First-principles data

V$_2$Ti$_3$Si$_3$ (P6$_3$/mcm)
functional: DFT-r2SCAN
bare Drude plasma energy: 1.77 eV
smallest eigenvalue of the unscreened plasma frequency tensor: 1.53 eV
lowest plasmon energy: 19.09 eV
−ε$_1$/ε$_2$ at 633 nm: 0.07
opaque-surface solar absorptance α$_{sol}$: 44 %
luminous transmittance T$_{lum}$ for a 10 nm thin film: 23 %

Rh$_7$Tm$_4$Ge$_6$ (Im$\bar{3}$m)
functional: DFT-r2SCAN
bare Drude plasma energy: 2.87 eV
lowest plasmon energy: 17.14 eV
opaque-surface solar absorptance α$_{sol}$: 48 %
luminous transmittance T$_{lum}$ for a 10 nm thin film: 18 %
mean interband ε″ (800–2500 nm): 23

Ag$_4$MgLa$_3$ (P4/mmm)
functional: DFT-r2SCAN
bare Drude plasma energy: 4.34 eV
smallest eigenvalue of the unscreened plasma frequency tensor: 3.79 eV
lowest plasmon energy: 10.29 eV
−ε$_1$/ε$_2$ at 633 nm: 0.53
opaque-surface solar absorptance α$_{sol}$: 35 %
luminous transmittance T$_{lum}$ for a 10 nm thin film: 33 %

AlFe$_2$CrC (P4/mmm)
functional: DFT-r2SCAN
bare Drude plasma energy: 2.72 eV
lowest plasmon energy: 17.59 eV
opaque-surface solar absorptance α$_{sol}$: 50 %
luminous transmittance T$_{lum}$ for a 10 nm thin film: 32 %
mean interband ε″ (800–2500 nm): 29

Pd15Sn4Bi (P4/mmm)
functional: DFT-r2SCAN
bare Drude plasma energy: 2.31 eV
smallest eigenvalue of the unscreened plasma frequency tensor: 1.91 eV
−ε$_1$/ε$_2$ at 633 nm: 0.28
opaque-surface solar absorptance α$_{sol}$: 35 %
luminous transmittance T$_{lum}$ for a 10 nm thin film: 15 %
hyperbolic bandwidth: 0.00 eV

Ca12Cu6Ga (Im-3)
functional: DFT-r2SCAN
bare Drude plasma energy: 2.25 eV
lowest plasmon energy: 10.16 eV
−ε$_1$/ε$_2$ at 633 nm: 0.59
opaque-surface solar absorptance α$_{sol}$: 35 %
luminous transmittance T$_{lum}$ for a 10 nm thin film: 41 %
mean interband ε″ (800–2500 nm): 38

Sn$_2$Mg$_2$Ca$_2$Ba (R$\bar{3}$m)
functional: DFT-r2SCAN
bare Drude plasma energy: 1.99 eV
smallest eigenvalue of the unscreened plasma frequency tensor: 1.63 eV
lowest plasmon energy: 10.71 eV
interband absorption edge: 0.44 eV
opaque-surface solar absorptance α$_{sol}$: 53 %
luminous transmittance T$_{lum}$ for a 10 nm thin film: 19 %

Zn$_2$AgSr (R3m)
functional: DFT-r2SCAN
bare Drude plasma energy: 6.18 eV
smallest eigenvalue of the unscreened plasma frequency tensor: 3.54 eV
lowest plasmon energy: 3.12 eV
energy width of the transparent range above the plasmon: 0.00 eV
−ε$_1$/ε$_2$ at 633 nm: 1.0
opaque-surface solar absorptance α$_{sol}$: 29 %